compound	symmetry	functional	result
NiCo<sub>3</sub>Si<sub>8</sub>	C2/m	PBE	unit cell volume (24 atoms) 309.7 Å³; volume per atom 12.90 Å³
TaTiGe	I4/mmm	r²SCAN	volume of the conventional unit cell 204.2 Å³; number of atoms in the cell 12
MoLi<sub>3</sub>Cl<sub>6</sub>	R3m	r2SCAN+D4	cell volume V (hexagonal axes) 1326 Å³; number of formula units Z 6; volume per atom 22.10 Å³
Al<sub>5</sub>Cu<sub>2</sub>Ag<sub>2</sub>Co	Cm	r²SCAN	unit-cell volume 296.9 Å³; number of formula units Z 2
Zr<sub>2</sub>SrCaO<sub>6</sub>	Amm2	PBEsol	volume of the unit cell 282.3 Å³; number of formula units Z 2
Ta<sub>3</sub>SeI<sub>3</sub>Br<sub>4</sub>	P3m1	r2SCAN+rVV10	unit cell volume 309.1 Å³; number of atoms in the cell 11
TbNi(SO4)(OH)3	P212121	r2SCAN+U	unit cell volume (52 atoms) 537.2 Å³
Ni<sub>2</sub>NbTa	Imma	MACE-MPA-0 (machine-learned potential)	unit cell volume 232.6 Å³; number of formula units Z 4
AsTeI	P3m1	r2SCAN+rVV10	unit cell volume 95.67 Å³; number of formula units Z 1
HgCa<sub>2</sub>F<sub>6</sub>	Immm	r²SCAN	cell volume V (Z = 2) 247.0 Å³; volume per atom 13.72 Å³
SnRh<sub>2</sub>Ir	I4/mmm	PBE	volume of the unit cell (8 atoms) 125.9 Å³
sodium tetrathioarsenate	P-42<sub>1</sub>c	r²SCAN	volume of the conventional unit cell (Z = 2) 352.6 Å³
PtLu<sub>2</sub>	Pnma	r²SCAN	cell volume 277.2 Å³; number of atoms in the cell 12
ZrMgN<sub>2</sub>	R-3m	PET-OMat-S (machine-learned potential)	volume of the unit cell (hexagonal axes, Z = 3) 139.4 Å³
Rb4GeO3(O2)	P-1	HSE06	unit cell volume (Z = 2) 418.4 Å³
AlIn<sub>3</sub>Sb<sub>4</sub>	R3m	SOGGA	cell volume (hexagonal axes) 788.9 Å³; number of formula units Z 3; volume per atom 32.87 Å³